DFT results

* Pt2 S2 Se1 Te1 [P1]: r²SCAN+D3(BJ) calculated band gap 0.00 eV
* lutetium pyrogermanate [C2/m], conduction electrons: HSE06 + SOC S (600 K, doping 1e+18 cm⁻³) -469 μV/K, S (600 K, doping 1e+19 cm⁻³) -274 μV/K, S (600 K, doping 1e+20 cm⁻³) -107 μV/K
* Ca0.65Sr0.35WO4 [I4_1/a], statistically disordered mixed crystal: hybrid DFT (HSE06) calculated electronic band gap E_g with SOC included 5.78 eV, calculated bowing constant of the band gap 0.07 eV
* Ge6 Mo1 Ti2 [C222], +1% isotropic strain within the (001) plane: DFT (r2SCAN) average volume per atom 15.7 A^3/atom
* Ba3Cr2S6 [R-3c], (11-20) surface: DFT (r2SCAN) surface ionization potential (IP) 3.35 eV
* Ba2 C1 F12 Li1 O3 Rb1 Th4 [Cmmm]: hybrid DFT (HSE06) calculated band gap 4.08 eV
* As1 Ge1 O6 Y1 [P2_1/m]: DFT (r2SCAN) average volume per atom 12.4 A^3/atom
* δ′-strontium metasilicate, Si vacancy defect (Vac_Si), 4e site (0.16, 0.09, 0.41): r²SCAN with HSE06 band edges (-/2-) charge transition level above the VBM 3.51 eV, (-/2-) charge transition level below the CBM 3.00 eV, (2-/3-) charge transition level above the VBM 3.60 eV, (2-/3-) charge transition level below the CBM 2.91 eV, (3-/4-) charge transition level above the VBM 4.01 eV, (3-/4-) charge transition level below the CBM 2.50 eV
* Ge1 Sn3 Te4 [R3m], H interstitial (H_i): r²SCAN+rVV10, against HSE06's band edges deepest defect transition level, from the nearer of the VBM and CBM 0.14 eV, E_C − E_D 0.19 eV, acceptor level position above E_v 0.14 eV, formation energy of interstitial H⁺ with the Fermi level at the valence band maximum 1.36 eV
* Sr2RhInN [P4/mmm]: DFT (r2SCAN) V_zz(Sr) -7.31 ×10²¹ V/m², Sr-site field-gradient asymmetry parameter 0.43, magnitude of the Sr quadrupole coupling constant 53.9 MHz, maximum strontium nuclear quadrupole resonance (NQR) frequency 8.85 MHz, V_zz(Rh) -10.8 ×10²¹ V/m², Rh-site field-gradient asymmetry parameter 0.00
* Al1 Co2 Fe2 Ni1 [P-3m1]: DFT (r2SCAN) G-modulus 99 GPa, Young's modulus E 252 GPa
* Se4 Sn1 Ti1 [C2/m]: r²SCAN+rVV10 400–700 nm absorption cross section per volume of a sphere in water in the small-particle limit 12 μm²/μm³, 700–1350 nm absorption cross section per volume of a sphere in water in the small-particle limit 5.2 μm²/μm³
* non-crystalline 73SnO2–20ZnO–7WO3 (mol%): DFT (r2SCAN) (remark: a learned potential made the glass) static dielectric constant ε_0 15.711
* NiNb2O6 [P-1]: r²SCAN+U d_NN(Nb–O) 1.75 Å, d_NN(Ni–O) 1.96 Å
* LiGe2 [R-3m], +1% uniaxial strain along [0001]: DFT (LDA) average volume per atom 18.6 A^3/atom
* Ga/InP(110) stack: r²SCAN with HSE06 band edges (remark: this method failed a lab check: a barrier's change between two contacts on one III–V crystal; this method failed a lab check: a barrier's change between two nitrides or other such compounds on Si or Ge) Φ_Bn 0.479 eV, Φ_Bp 0.858 eV; vs experimental value: Ga on InP: Schottky barrier for electrons 0.6 eV (single crystal, (110) face, n-type, clean UHV-cleaved surface, I-V)
* C6H6CuIN2O [P21/c]: r²SCAN+rVV10 n(N 2p) per atom summed over filled states 3.2, N 2p-band center vs. VBM (occupied states) -6.34 eV, n(H 1s) per atom summed over filled states 0.6, H 1s-band center vs. VBM (occupied states) -7.89 eV, n(I 5p) per atom summed over filled states 5.5, I 5p-band center vs. VBM (occupied states) -3.14 eV
* LiAuBr4 [P21/c]: hybrid DFT (HSE06) calculated energy band gap of an isolated layer 2.26 eV
* Cs1 Li2 Rb1 Te2 [P4mm]: AM05 direction-averaged hole mass m_h (harmonic mean) 0.742 mₑ
* Ba2HfO4 [I4/mmm], Ba on Hf's site: r²SCAN with HSE06 band edges (remark: further charges may be stable) (-/2-) charge transition level above the VBM 1.78 eV, (-/2-) charge transition level below the CBM 3.08 eV
* SrZn2As2 [Pnma]: hybrid DFT (HSE06) calculated minimum direct energy gap 1.11 eV, calculated electronic band gap E_g with SOC included 1.02 eV
* Mg2TiNbO5N [P-1]: DFT (r2SCAN) G-modulus 88 GPa, Young's modulus E 225 GPa
* Al4 As3 Sb1 [P-43m]: HSE06 + SOC intrinsic S at T = 600 K (DOS scattering model) -945 μV/K, intrinsic S at T = 900 K (DOS scattering model) -645 μV/K
* NiSi(001) (Pnma)/TaN(10-11) (P-62m) stack: r²SCAN+rVV10 work of separation per unit area 2.73 J/m², smallest cross-interface atomic separation 1.89 Å, ΔΦ (NiSi relative to TaN) 0.37 eV